rhombohedral Fe2Sb3 (R-3c, rhombohedral) | DFT-r2SCAN | volume of the conventional unit cell (hexagonal axes, Z = 6) 626.1 Å³ | volume per atom 20.87 Å³